First-principles data

## VWSn intermetallic (I4/mmm, #139)
PET-OMat-S (machine-learned potential) results
unit cell volume: 219.0 Å³
number of formula units Z: 4
volume per atom: 18.25 Å³

## palladium rhodium oxide (PdRh$_{2}$O$_{4}$) (Fd$\bar{3}$m, #227)
MACE-MPA-0 (machine-learned potential) results
unit cell volume (Z = 8): 680.0 Å³
volume per atom: 12.14 Å³